DFT results

Calculations on Ca2Pt4GaSi3 (P-4m2) with r2SCAN yield a Si 3p orbital occupancy per atom of 3.0 and a centre of gravity of the occupied Si 3p states with respect to the Fermi energy of -4.06 eV.